Q: What does r²SCAN give for Mg4B2S6O25 [P-3]?
A: The shear modulus G is 47.8 GPa, the modulus of elasticity is 114 GPa, the Poisson ratio is 0.19, the density ρ is 2.82 g/cm³, the bulk modulus is 61.8 GPa and the A^U is 0.20.

Q: What does r²SCAN give for the Ca-Mg-Au-Sn compound Ca2MgAu4Sn3 [P-4m2, No. 115]?
A: The free-carrier plasma frequency is 4.95 eV, the Fermi velocity vF (rms) is 7.44 ×10⁵ m/s, the product of resistivity and mean free path is 16.0 ×10⁻¹⁶ Ω m², the min. plasma freq. is 4.82 eV, the maximum plasma frequency is 5.21 eV and the ρλ product along the best axis is 15.8 ×10⁻¹⁶ Ω m².

Q: What does HSE give for Zr3NbMg2C2 (zirconium niobium magnesium carbide) [P3m1, No. 156] (P3m1 chemical order, 17% hetero-pairs)?
A: The D(E) averaged from about 0.4 eV below to about 0.4 eV above EF is 0.540 states/eV per atom.

Q: What does r²SCAN give for TiNbMoGa [P4mm]?
A: The mean atomic volume is 16.1 Å3/atom.

Q: What does r2SCAN+SOC give for SmRh3C [Pm-3m] (remark: The undoped crystal's own electrons and holes change the coefficient by 10 μV/K or more up to 10²⁰ per cm³ at 300 K, up to 10²¹ at 600 K and up to 10²¹ at 900 K, and the second set's often at heavier doping and lower temperature too. Those values, of which some even have their sign reversed, hang on the overlap, and on giving electrons and holes the same relaxation time. r2SCAN can close a real gap. In the DFT code and without spin-orbit coupling, HSE06 gives these bands no gap)?
A: The undoped thermopower S at room temperature with relaxation time inversely proportional to the DOS is 7 μV/K, the undoped thermopower S at 600 K with relaxation time inversely proportional to the DOS is 23 μV/K and the undoped thermopower S at 900 K with relaxation time inversely proportional to the DOS is 29 μV/K.

Q: What does r²SCAN give for Mn2GeTe2F2 [P-4m2]?
A: The n(Te 5s) per atom summed over filled states is 1.8, the VBM-referenced center of mass of the occupied Te 5s partial DOS is -11.58 eV, the n(Te 5p) per atom summed over filled states is 4.5, the VBM-referenced center of mass of the occupied Te 5p partial DOS is -3.03 eV, the n(F 2p) per atom summed over filled states is 5.7 and the VBM-referenced center of mass of the occupied F 2p partial DOS is -7.07 eV.

Task: estimate the r²SCAN result for the Fe-Ni-Ga compound Fe2Ni9Ga [P4/mmm, No. 123].
Answer: volume scaling exponent of the magnetic moment 0.60 and bulk modulus 206 GPa

Task: estimate the OFR2 result for a phosphorus-for-tellurium substitution in V3Te2 (vanadium telluride) [I4/mmm, No. 139] (site fraction 1/10).
Answer: D(E) averaged from about 0.4 eV below to about 0.4 eV above EF 0.747 states/eV per atom

Q: What does r2SCAN with HSE06 band edges give for Er on Ba's site in Ba2Si [Pnma] (site 4c at 0.15 0.25 0.58, in the growth that favours it most) (remark: further charges may be stable)?
A: The defect formation energy at the valence band maximum (q = +1) is -0.04 eV and the defect formation energy at the valence band maximum (q = 0) is 0.26 eV.

Task: estimate the r2SCAN+rVV10 result for TlCaErBr6 (thallium calcium erbium bromide) [P-31c, No. 163].
Answer: formation energy from the elements -1.92 eV per atom

Task: estimate the r2SCAN+rVV10 with HSE06 band edges result for antisite mercury on the cadmium sublattice in ordered Hg0.5Cd0.5S [Pna21, No. 33] (optimal growth conditions for forming the defect).
Answer: formation energy (EF = Eg/2) 0.09 eV

Q: What does r²SCAN give for TiFeRhSn [F-43m]?
A: The abs. cross section per particle volume (small sphere in water, 400–700 nm) is 11 μm²/μm³ and the abs. cross section per particle volume (small sphere in water, 700–1350 nm) is 4.7 μm²/μm³.

Task: estimate the r²SCAN result for ordered Ba0.75Sr0.25Ag [Pm, No. 6].
Answer: ρ × λ (worst axis) 33.6 ×10⁻¹⁶ Ω m²

Q: What does r²SCAN give for stannite Cu2CdGeSe4 [I-42m, No. 121]?
A: The specific heat (300 K) is 0.306 J g⁻¹ K⁻¹.

Q: What does r²SCAN give for the La-Pd-Zn-Ga compound La2Pd4Zn3Ga [P-4m2, No. 115]?
A: The K0 is 100 GPa.

Task: estimate the HSE result for SrAs2P [C2/m, No. 12].
Answer: computed bandgap 0.13 eV

Q: What does r²SCAN give for YSc2GeC [P4/mmm, No. 123]?
A: The computed bandgap is 0.00 eV.

Task: estimate the GGA-PBEsol result for Fr2TeS2 [Cmc21] (remark: doubtful).
Answer: ⟨ε∞⟩ 6.046 and long-wavelength refractive index n∞ averaged over polarisation directions 2.459

Task: estimate the vdW-DF-cx result for ordered Ta2Se0.5S0.5 [Imma, No. 74] (remark: doubtful: it includes the strain energy of another functional's geometry).
Answer: mixing energy relative to Ta2Se and Ta2S in the P4/nmm structure 8.327 meV atom⁻¹

Q: What does r²SCAN give for Co4GeAs3 [Pm, No. 6]?
A: The DOS at EF is 0.36 per eV per atom.

Task: estimate the r²SCAN result for ReO2 [Pbcn].
Answer: K0 293 GPa

Q: What does r²SCAN give for AgAuV2S4 (silver gold vanadium sulfide) [P-3m1, No. 164]?
A: The formation energy from the elements is -0.82 eV per atom.

Q: What does r²SCAN give for Er2Ni21B6 (erbium nickel boride) [Fm-3m, No. 225]?
A: The mean atomic volume is 10.1 Å3/atom.

Task: estimate the HSE result for MoWAg2CuAl3 [P4mm, No. 99] ((1+1) SL).
Answer: mean atomic volume 15.2 Å3/atom

Task: estimate the r2SCAN+U result for beta-Fe2O3.
Answer: phonon cutoff frequency 669 cm-1, average phonon frequency 358 cm-1, TD derived from the average phonon frequency 687 K, largest frequency gap in the phonon band structure 0 cm-1, zero-point energy 66.6 meV atom⁻¹ and specific isochoric heat capacity cv at T = 298 K 0.602 J g⁻¹ K⁻¹
In experiments on Fe2O3 (hematite, R-3c), the Debye temperature is 660 K (from elastic constants).

Q: What does optB88-vdW give for Ga2B4AsSb5 [Pmm2, No. 25] (remark: doubtful: the gap is so narrow that the bands may be crossed or inverted)?
A: The computed bandgap is 0.07 eV.

Task: estimate the r²SCAN result for Ti3Si (titanium silicide) [Cmcm, No. 63].
Answer: stiffness matrix element C44 78.4 GPa, stiffness matrix element C55 85.3 GPa and stiffness matrix element C66 27.0 GPa

Task: estimate the GW (G₀W₀@HSE06) result for Sr2Bi2O7 [C2/m].
Answer: computed direct gap Eg,dir 3.713 eV

Q: What does r2SCAN+U+rVV10 shifted to the HSE06 gap give for Mn(SO4)2 [C2/m, No. 12]?
A: The direct absorption onset at α = 1 μm⁻¹ is 3.18 eV, the computed onset energy in excess of the band gap Eg is 0.07 eV, the direct absorption onset at α = 10 μm⁻¹ is 3.18 eV, the direct optical absorption coefficient α at λ = 589 nm is 0.00 per μm and the limiting efficiency of a 0.5-micrometre-thick solar cell based on the direct absorption spectrum is 2.8 %.

Q: What does r2SCAN+U give for Sr3CoRuO6 [C2/c]?
A: The r.m.s. amplitude of vibration of strontium parallel to the a axis at 298 K is 0.076 Å, the b-axis RMS displacement of Sr at 298 K is 0.075 Å, the rms vibrational amplitude of strontium in the c direction at 298 K is 0.076 Å, the r.m.s. amplitude of vibration of cobalt parallel to the a axis at 298 K is 0.070 Å, the b-axis RMS displacement of Co at 298 K is 0.084 Å and the rms vibrational amplitude of cobalt in the c direction at 298 K is 0.101 Å.

Task: estimate the r2SCAN+U result for TaMo2O8 (tantalum molybdenum oxide) [Cm, No. 8].
Answer: antiferromagnetic transition temperature 24 K, mean-field transition temperature TMF 51 K, Weiss temperature θW -51 K, magnon bandwidth 27 meV, largest spin-wave velocity 19 km/s and slowest magnon speed 1.3 km/s

Q: What does PET-OMat-S+D3(BJ) (machine-learned potential) give for ScAs3Se6 [R3m, No. 160]?
A: The C44 is 19.76 GPa and the Poisson's ratio (Hill) is 0.241.